DFT (PBEsol) run on ordered ZnSe₀.₅S₀.₅ (Cm, monoclinic) finished: mean electronic relative permittivity = 6.633, long-wavelength refractive index (mean over directions) = 2.576
DFT-LDA run on WPtBaO₆ (P312, trigonal) finished: mean electronic relative permittivity = 5.181, long-wavelength refractive index (mean over directions) = 2.276, birefringence (extraordinary less ordinary index) = -0.562
r²SCAN+D3(BJ)-ATM run on NaO (P-6m2) finished: mean electronic relative permittivity = 2.421, long-wavelength refractive index (mean over directions) = 1.556, birefringence (extraordinary less ordinary index) = 0.169
DFT (PBEsol) run on ZnMg₂BeTe₄ (P4̄2m, tetragonal) finished: mean electronic relative permittivity = 6.914, long-wavelength refractive index (mean over directions) = 2.629, birefringence (extraordinary less ordinary index) = -0.030